[PBEsol+DMFT] FeSi-type MnSi: Sommerfeld coefficient γ = 13.106 mJ/(mol K²); vs measured: Sommerfeld coefficient 36 mJ/(mol K²) (from C/T extrapolated to 0 K)
[PBEsol+DMFT] CoAuSn (#139), at p = 12 GPa: Sommerfeld coefficient γ = 7.320 mJ/(mol K²)
[r2SCAN] LaYPt2Ga2 (P-3m1): distance to the convex hull = 25 meV/atom, E_coh = 5.32 eV/atom, electronic density of states at the Fermi level N(E_F) = 0.68 per eV per atom, unrenormalised electronic heat capacity coefficient = 9.66 mJ/(mol K²), density = 9.87 g/cm3, E_form (SOC) = -1.129 eV/atom
[PBEsol+DMFT] AgCu2O4 (#74): Sommerfeld coefficient γ = 11.165 mJ/(mol K²)